{"compound": "zinc-blende GaAs", "system": "point defect Zr_Ga, at the allowed chemical potentials that minimize its formation energy", "method": "r²SCAN with HSE06 band edges", "midgap formation energy [eV]": 2.26}